DFT results

r²SCAN+U shifted to the HSE06 gap predicts that BaLaFeO4 (I4mm) has a refractive index at long wavelengths of 2.14, an electronic permittivity of 4.60, a refractive index at 589 nm of 2.22, a birefringence at long wavelengths of 0.035, a birefringence at 589 nm of 0.035 and a Abbe number of 22.
r²SCAN gives Cs2PdF6 (Fm-3m) a bulk modulus of 18 GPa.
r²SCAN+U gives Fe3B7O13I (R3c) a mean electron effective mass of 32.00 m_e.
HSE06 gives S on Zn's site in Zn3Se2S (Cc) (site 4a at 0.02 0.42 0.01) a transition level above valence band (-1/-2) of 1.84 eV and a transition level below conduction band (-1/-2) of 0.84 eV.
r²SCAN+rVV10 gives C$_{7}$H$_{12}$INO (P$\bar{1}$) a hole mass (at 9° from [110]) of 2.8 m_e, a hole mass (at 20° from [1−10]) of 6.0 m_e and a hole mass (at 5° from the normal to the ab plane) of 25 m_e.
r²SCAN gives ordered In$_{0.25}$Al$_{0.5}$Ga$_{0.25}$As$_{0.5}$Sb$_{0.5}$ (Pm) (biaxial ε$_{∥}$ = -1.5%, (010) plane) a lowest optical phonon at the zone centre (negative if imaginary) of 42.02 cm⁻¹.
r²SCAN gives Ra$_{4}$SrH$_{10}$ (R$\bar{3}$m) an electron mass (in the ab plane) of 0.47 m_e and an electron mass (along c) of 0.56 m_e.
r²SCAN predicts that FeGa4Al (I4/mcm) has a colour CIELAB (L*) of 83, a colour CIELAB (a*) of 0.00, a colour CIELAB (b*) of 0.00 and a colour CIELAB (C*) of 0.00.
r²SCAN predicts that an arsenic–gallium defect pair (As$_{\mathrm{N}}$–Ga$_{\mathrm{i}}$) in wurtzite gallium nitride has a binding energy (positive if they attract) (As_N(0) + Ga_i(+3) → As_N–Ga_i(+3)) of 0.70 eV and a binding energy (positive if they attract) (As_N(0) + Ga_i(+1) → As_N–Ga_i(+1)) of 0.75 eV.
AMSET without the carriers' screening of phonons (r²SCAN's bands fitted to HSE06's, with spin-orbit coupling) predicts that 2H-LiTaSe$_{2}$ (P6$_{3}$/mmc) (temperature: 300, bands: hse06, carriers: holes, doping: 19) has a mobility of holes at 300 K by AMSET of 233 cm²/(V s), a mobility of holes at 300 K by AMSET along the second-best axis of 232 cm²/(V s), a share of polar phonons in the pure crystal's scattering of holes at 300 K of 94 %, a rate at which polar phonons scatter holes in the pure crystal at 300 K of 12.3 per ps, a mobility with 10¹⁹ holes per cm³ at 300 K by AMSET of 97 cm²/(V s) and a conductivity with 10¹⁹ holes per cm³ at 300 K by AMSET of 155 S/cm.
DD-RSH-CAM gives a silicon-on-magnesium antisite defect in low clinoenstatite magnesium metasilicate (Wyck. 4e, frac. coords [0.24, 0.01, 0.46]) (remark: further charges may be stable) a transition level above valence band (+2/+1) of 6.02 eV, a transition level below conduction band (+2/+1) of 3.30 eV, a transition level above valence band (+1/0) of 6.30 eV and a transition level below conduction band (+1/0) of 3.01 eV.
r²SCAN gives HoPt (Pnma) a phonon energy below which half of the resistivity at 77 K lies of 9.4 meV.